Simulation summary

Ca3ZrCAs2 (space group P-6m2) | GGA-PBEsol | unit cell volume (Z = 1) 166.0 Å³ | volume per atom 23.71 Å³